First-principles data

zinc-blende gallium(III) phosphide by DFT-LDA => cell volume V 157.7 Å³, number of formula units Z 4
LaRu2As2 in I4/mmm by PET-OMAD-S (machine-learned potential) => cell volume V 183.1 Å³, number of formula units Z 2
AlGeSe in R-3m by r2SCAN+rVV10 => cell volume V (hexagonal axes) 436.0 Å³, number of formula units Z 6
cubic zirconium vanadate in Pa3̄ by HSE06 hybrid DFT => cell volume V 702.4 Å³, number of formula units Z 4
rhombohedral HfCoF₆ in R3̄ by r2SCAN+U => cell volume V (hexagonal axes, 24 atoms) 355.9 Å³
tetragonal ZnNiMn in P4/mmm by r2SCAN meta-GGA => cell volume V 76.74 Å³, number of formula units Z 2
rhombohedral CoRuSi₄ in R3̄m by revPBE => cell volume V (hexagonal axes) 256.2 Å³, number of formula units Z 3
HgBeTe2 in Pmc21 by r2SCAN+rVV10 => cell volume V 223.2 Å³, number of atoms in the cell 8
LiGaSe2 in Pna21 by r2SCAN+rVV10 => cell volume V 369.0 Å³, number of formula units Z 4
monoclinic Rh₆ScC₂S₂ in Pm by DFT (PBE) => cell volume V (Z = 1) 152.1 Å³
Sb2Sn2O7 in Fd-3m by r2SCAN meta-GGA => cell volume V (Z = 8) 1164 Å³
tetragonal Ti₃Se₂ in I4/mmm by r2SCAN+rVV10 => cell volume V (Z = 2) 185.9 Å³
monoclinic Zn₂Ni₄Sc₃ in C2/m by r2SCAN+rVV10 => cell volume V (18 atoms) 260.5 Å³, volume per atom 14.47 Å³
orthorhombic V₂TaSi₆ in C222 by vdW-DF3-opt2 => cell volume V 241.8 Å³, number of atoms in the cell 18
hexagonal SnRh₃ in P6₃/mmc by r2SCAN meta-GGA => cell volume V 120.9 Å³, number of atoms in the cell 8
monoclinic TaAlSr₄O₈ in C2/m by PET-MAD-S 1.6 (machine-learned potential) => cell volume V (28 atoms) 382.3 Å³
tetragonal ZrSrSb in P4/nmm by r2SCAN+rVV10 => cell volume V 174.6 Å³, number of atoms in the cell 6, volume per atom 29.10 Å³
Bi2SbS4 in Imma by DFT-LDA (remark: doubtful: it relaxed to a cell whose proportions differ from the given one's by over 8%) => cell volume V (28 atoms) 710.5 Å³
trigonal Mo₃ZrN₄ in P3̄m1 by PET-OMAD-S (machine-learned potential) => cell volume V (Z = 1) 82.24 Å³
trigonal SnPdAuAg in P3m1 by SevenNet-0 (machine-learned potential) => cell volume V (4 atoms) 76.47 Å³
half-Heusler titanium cobalt antimonide in F4̄3m by r2SCAN meta-GGA => cell volume V (12 atoms) 200.8 Å³
orthorhombic TiGeSi in Fdd2 by r2SCAN meta-GGA => cell volume V 357.3 Å³, number of atoms in the cell 24, volume per atom 14.89 Å³
orthorhombic ordered PbGe₀.₅Si₂.₅ in Cmm2 by DFT (PBE) => cell volume V (16 atoms) 406.4 Å³, volume per atom 25.40 Å³
β-indium monoselenide by PBE+D3(BJ) => cell volume V (8 atoms) 236.3 Å³